crystal & symmetry & theory & volume [Å³/atom] \\
\hline
RhFe₇Mn₄Si₄ & P-43m, cubic & PBEsol & 10.8 \\